First-principles data

Task: estimate the vdW-DF2 result for monoclinic VSn2PtS8 (P2/m).
Answer: magnetization M 0.1 μ_B/atom

Q: What does r2SCAN with HSE06 band edges give for H at an interstitial site (H_i) in tetragonal CuMg2InS4 (I-42m)?
A: The (+1/-1) defect level above the top of the valence band is 1.63 eV and the (+1/-1) defect level below the bottom of the conduction band is 0.77 eV.

Q: What does r2SCAN+rVV10 give for cubic K6SrCl8 (Fm-3m)?
A: The E_above_hull is 23 meV/atom, the cohesive energy of the solid is 3.60 eV atom⁻¹ and the mass per unit volume is 2.07 g/cm³.

Task: estimate the r2SCAN+rVV10 result for Ca2Ge2Sb (P4/mbm).
Answer: interband contribution to ε_2 at 0.5 eV 44, interband contribution to ε_2 at 0.75 eV 19, interband contribution to ε_2 at 1 eV 19, interband contribution to ε_2 at 1.25 eV 28, interband contribution to ε_2 at 1.5 eV 33 and interband contribution to ε_2 at 2 eV 25

Task: estimate the HSE06 result for monoclinic Sr3CaSn2O8 (Pm).
Answer: formation enthalpy -2.4 eV atom⁻¹

Q: What does SevenNet-l3i5 (machine-learned potential) give for orthorhombic RuRh4Ni (Amm2)?
A: The cell volume per atom is 14 Å³ per atom.

In the lab, B2S3 (phase not stated) shows a density of 1.93 g/cm³ and a cohesive energy of 4.4 eV per atom (heats of formation).
Q: What does r2SCAN give for B2S3 (R3)?
A: The mass per unit volume is 0.74 g/cm³, the energy relative to competing phases is 29 meV/atom and the cohesive energy of the solid is 4.72 eV atom⁻¹.

Q: What does r2SCAN give for tetragonal AgBO2 (I-42d) (at a temperature of 300 K)?
A: The lattice thermal conductivity is 8.3 W/mK, the phonon thermal conductivity of the isotopically pure crystal is 8.4 W/mK, the κ_ph with boundary scattering for 100 nm grains is 6.0 W/mK, the lattice heat diffusivity is 2.8 mm²/s, the C_V per unit volume is 2.98 MJ/(m³ K) and the heat-capacity-weighted phonon–phonon linewidth in per cent of frequency is 2.0.